[r2SCAN meta-GGA] Ga2 La1 Ni1 Pt1(103) surface (P4/nmm), top layer NiGa, then Pt: surface energy σ = 1.2 J/m2
[r2SCAN meta-GGA] Mo3 Ti1(001) surface (Immm): surface energy σ = 2.9 J/m2
[DFT (PBEsol)] Nb2 Ti1(010) surface (Cmcm): surface energy σ = 2.1 J/m2
[r2SCAN meta-GGA] Ga15 Sb1 Se32 Te8(101) surface (I-4): surface energy σ = 0.3 J/m2
[r2SCAN meta-GGA] B4 Ir5 Lu2(130) surface (Fmmm): surface energy σ = 2.1 J/m2
[r²SCAN+rVV10] NaBaCu2Sb2 (P-3m1), (0001) surface: surface energy σ = 0.5 J/m2
[r²SCAN+SOC] Ba5 Mg1 Sr4(101) surface (P4/mmm), 17.2-Å-thick slab (remark: doubtful: it includes the strain energy of another functional's geometry): surface energy σ = 0.4 J/m2
[r2SCAN meta-GGA] Zr3GeSi (Cmmm), (110) surface: surface energy σ = 1.9 J/m2